First-principles data

crystal	symmetry	theory	remark	result
lonsdaleite (C)	-	PET-MAD-S 1.6+D3(BJ) (machine-learned potential)	-	unit cell volume 22.46 Å³; number of atoms in the cell 4
La8Sn5Sb	I-4	r2SCAN	-	unit cell volume 948.4 Å³; number of atoms in the cell 28
Bi2S3	R-3m	MACE-MPA-0+D3(BJ) (machine-learned potential)	-	unit cell volume (hexagonal axes, 15 atoms) 387.4 Å³
Cs4CaNi3F12	R-3m	r2SCAN+U	-	cell volume V (hexagonal axes, 60 atoms) 1008 Å³; volume per atom 16.80 Å³
rhombohedral gallium indium aluminum nitride Ga3InAlN5	R3m, rhombohedral	PBEsol	-	cell volume (hexagonal axes) 294.3 Å³; number of formula units Z 3
tetragonal lithium aluminum indium telluride Li2AlInTe4	I-4, tetragonal	PBEsol	-	volume of the unit cell 496.1 Å³; number of formula units Z 2; volume per atom 31.01 Å³
tetragonal LaPdGe2Si	I4mm, tetragonal	HISS	-	cell volume V 192.5 Å³; number of formula units Z 2; volume per atom 19.25 Å³
tetragonal hafnium germanide Hf2Ge	I4/mcm, tetragonal	PET-OMat-S (machine-learned potential)	-	unit cell volume (Z = 4) 233.2 Å³
In3GaAl2As6	Cm	HSE06	-	unit cell volume (24 atoms) 610.6 Å³
monoclinic GaAl5Sb5As	Pm, monoclinic	SevenNet-l3i5 (machine-learned potential)	-	volume of the conventional unit cell 349.7 Å³; number of atoms in the cell 12
hexagonal nickel scandium tin oxide NiSc2SnO6	P-6m2, hexagonal	MACE-MPA-0 (machine-learned potential)	-	unit-cell volume (Z = 1) 124.3 Å³
rhombohedral CuTi8N4S8	R-3m, rhombohedral	r2SCAN	-	volume of the conventional unit cell (hexagonal axes) 901.5 Å³; number of atoms in the cell 63
monoclinic Ag2GaBSe2S2	C2, monoclinic	PBEsol	-	volume of the conventional unit cell (16 atoms) 315.5 Å³
monoclinic AgSbSe2F6	C2/c, monoclinic	r2SCAN	-	volume of the conventional unit cell 2189 Å³; number of formula units Z 12
orthorhombic NbW6Mo5 intermetallic	Immm, orthorhombic	PBEsol	-	unit cell volume (24 atoms) 375.9 Å³
SrB2TeO6	R-3	r2SCAN	-	unit cell volume (hexagonal axes) 383.4 Å³; number of formula units Z 3; volume per atom 12.78 Å³
orthorhombic YMgFe intermetallic	Cmcm, orthorhombic	r2SCAN	-	unit cell volume 269.5 Å³; number of atoms in the cell 12
rock-salt GaP	Fm-3m	PET-OMat-S (machine-learned potential)	-	unit cell volume (8 atoms) 137.5 Å³
trigonal lithium niobium tungsten oxide Li5Nb5WO18	P3, trigonal	r2SCANh	-	conventional cell volume 313.2 Å³; number of formula units Z 1; volume per atom 10.80 Å³
Sc8C3N	R-3m	r2SCAN	-	unit cell volume (hexagonal axes) 617.8 Å³; number of atoms in the cell 36; volume per atom 17.16 Å³
tetragonal scandium vanadium gallium carbide Sc2VGaC	P4/mmm, tetragonal	r2SCAN	-	volume of the conventional unit cell (Z = 1) 80.65 Å³; volume per atom 16.13 Å³
rhombohedral lead indium gallium oxide Pb2InGa3O8	R-3m, rhombohedral	HSE06	-	volume of the conventional unit cell (hexagonal axes) 553.0 Å³; number of formula units Z 3
NbMo2Al9	Fmmm	vdW-DF2	-	unit cell volume 767.4 Å³; number of atoms in the cell 48
MgHfSe2	P63/mmc	r2SCAN+rVV10	-	volume of the conventional unit cell 156.9 Å³; number of formula units Z 2
trigonal strontium silver sulfide SrAg2S2	P-3m1, trigonal	HSE06	-	cell volume V 112.2 Å³; number of atoms in the cell 5
tetragonal Ba3ZnN2O	P4/mmm, tetragonal	SevenNet-l3i5 (machine-learned potential)	-	volume of the conventional unit cell 159.7 Å³; number of atoms in the cell 7
monoclinic Hg4SnGeSe8	C2, monoclinic	PET-OMAD-S (machine-learned potential)	-	unit cell volume 751.2 Å³; number of atoms in the cell 28
tetragonal Pd	I4/mmm, tetragonal	MEAM (force field)	-	unit cell volume 29.34 Å³; number of atoms in the cell 2
tetragonal titanium manganese antimonide Ti5MnSb2	I4/mcm, tetragonal	r2SCAN	-	cell volume V (32 atoms) 565.8 Å³
hexagonal copper palladium antimonide CuPd6Sb2	P-62m, hexagonal	r2SCAN	-	unit cell volume 146.2 Å³; number of formula units Z 1
beta-cristobalite SiO2	I-42d, tetragonal	BKS (force field)	doubtful	unit cell volume 203.2 Å³; number of formula units Z 4; volume per atom 16.93 Å³
monoclinic magnesium tin oxide MgSn3O4	Cm, monoclinic	SevenNet-l3i5+D3(BJ) (machine-learned potential)	doubtful: it relaxed to a cell whose proportions differ from the given one's by over 8%	volume of the conventional unit cell (Z = 2) 247.4 Å³